At the DFT (r2SCAN) level, BaMgPdGa2 (No. 44) shows an interband ε2 (0.5 eV) of 39, an interband ε2 (0.75 eV) of 39, an interband ε2 (1 eV) of 38, an interband ε2 (1.25 eV) of 30, an interband ε2 (1.5 eV) of 24 and an interband ε2 (2 eV) of 25.
At the DFT (r2SCAN) level, Hf2TiAu (No. 123) shows an interband ε2 (0.5 eV) of 61, an interband ε2 (0.75 eV) of 42, an interband ε2 (1 eV) of 32, an interband ε2 (1.25 eV) of 33, an interband ε2 (1.5 eV) of 42 and an interband ε2 (2 eV) of 29.
According to r²SCAN+rVV10, Hf2Te3 (No. 11) has an interband ε2 (3 eV) of 11 and an interband ε2 (5 eV) of 8.4.
At the DFT (r2SCAN) level, Mg2RhAu3 (Pm) shows an interband ε2 (3 eV) of 10 and an interband ε2 (5 eV) of 5.1.